{"compound": "BeGa2I4", "space_group": "P21", "method": "DFT-r2SCAN", "unit cell volume [Å³]": 502.5, "number of formula units Z": 2}